| Crystal | Symmetry | System | Method | Average volume per atom [Å^3/atom] |
|---|---|---|---|---|
| Se6SnTl2U2 | C2/m | - | r2SCAN+rVV10 | 31.5 |
| As2O6Sr | P-31m | - | r2SCAN | 12.5 |
| C15H16IN3O5 | P-1 | - | r2SCAN+rVV10 | 9.9 |
| Er2RuIr3 | P63/mmc | - | r2SCAN | 17.4 |
| CaRuO4 | I41/amd | -1% biaxial strain in the (001) plane | PBEsol | 14.4 |
| La4Ru3 | I-43d | - | r2SCAN | 24.9 |
| AlIn5Mg4 | P4/mmm | - | r2SCAN | 22.4 |
| Sc2SbSe | P-6m2 | - | PET-MAD-S 1.6 (machine-learned potential) | 23.4 |
| Au3CuLa3 | Imm2 | - | r2SCAN | 25.8 |
| Ag2Ba2F2SeTe | P4mm | - | r2SCAN | 23.8 |
| V10MnCuSi4 | I-42m | - | PET-MAD-S 1.6 (machine-learned potential) | 12.5 |
| Hf3ZrGe4Sb4 | I4mm | at 4 GPa | PET-OMat-S (machine-learned potential) | 20.3 |
| C14 Al2Zr | P63/mmc | - | AM05 | 17.3 |
| Ba3Pd4Si4 | Immm | - | r2SCAN | 22.9 |
| Ca3Fe2O12W2 | R3m | - | r2SCAN+U | 12.3 |
| AsHMn2P2Sr2 | Cmcm | - | r2SCAN | 21.5 |
| CrHgIrO6 | C2 | - | r2SCAN | 12.1 |
| Pr13In4As10 | Immm | - | r2SCAN+rVV10 | 28.5 |
| Mg3N2Sb2Sr3 | Fmmm | - | LDA | 21.0 |
| H4K2Zn | Pnma | - | r2SCAN | 16.2 |
| LiScS2 | P3m1 | - | r2SCAN+rVV10 | 19.3 |
| V3CrAl2C2 | P3m1 | - | PBEsol | 11.5 |
| C12H8Cl2O9Pb2S2 | P-1 | - | r2SCAN+rVV10 | 12.2 |
| AcBiCs2Te4 | P2/m | - | revPBE0 | 44.9 |